## Sc3AgN [I4/mcm]
r²SCANh results
cell volume: 342.2 Å³
number of atoms in the cell: 20
volume per atom: 17.11 Å³

## Mo7V3Al2O18 [P1, #1]
r²SCAN+U results
unit-cell volume: 328.5 Å³
number of formula units Z: 1
volume per atom: 10.95 Å³

## ordered Mg0.75Cd0.25O [Pm-3m, #221]
PET-OMat-S (machine-learned potential) results
volume of the conventional unit cell: 87.88 Å³
number of atoms in the cell: 8

## MgAgLuTe3 [R3m, #160]
r²SCAN results
unit-cell volume (hexagonal axes, 18 atoms): 574.4 Å³

## Tl6AsSbO6 [Cm, #8]
GGA-PBE results
volume of the conventional unit cell (28 atoms): 651.1 Å³

## ordered InP0.5Sb0.5 [R3m, #160]
HISS results
volume of the unit cell (hexagonal axes, 24 atoms): 709.1 Å³
volume per atom: 29.54 Å³

## PtBi2 [P31m]
SevenNet-l3i5 (machine-learned potential) results
volume of the conventional unit cell (Z = 3): 243.3 Å³
volume per atom: 27.04 Å³

## BaSnAs2O8 [C2/m, #12]
r²SCAN results
cell volume (Z = 2): 365.0 Å³